Computed values

formula	space group	case	functional	remark	result
tetragonal Cr2CaBa2O6	I4/mmm	neutral missing Cr atom (VCr), cell size N_atoms = 44	PBEsol	-	net spin moment of the cell 18 μB; largest spin moment on one atom 2.297 μB
monoclinic Hf4S5SeTe2	Pm	two-dimensional structure, N = 2 layers	r2SCAN+D3(BJ)	doubtful	surface electron affinity 4.88 eV
tetragonal CdTl2SiS4	I-42m	-	r2SCAN	-	elastic Debye temperature 167.8 K
tetragonal AlCu2Ni2	I4/mmm	(001) plane strained biaxially by -1%	EAM (force field)	without LO-TO splitting	top optical phonon 283 cm-1